Simulation summary

According to r2SCAN+rVV10, Rb₃YNp₂Te₆ (space group C2/m) has an electron occupation of the 4p subshell per rubidium atom of 6.0, a normalized first moment of the occupied Rb 4p projected density of states about the VBM of -11.56 eV, an electron occupation of the 4d subshell per yttrium atom of 1.8, an electron occupation of the 6d subshell per neptunium atom of 1.9, an electron occupation of the 5f subshell per neptunium atom of 4.2 and a normalized first moment of the occupied Np 5f projected density of states about the VBM of -0.52 eV.
At the r2SCAN level, CaSc₂Se₄ (space group Cmcm) shows an electron occupation of the 3d subshell per scandium atom of 1.6, an electron occupation of the 4p subshell per selenium atom of 4.9 and a normalized first moment of the occupied Se 4p projected density of states about the VBM of -2.38 eV.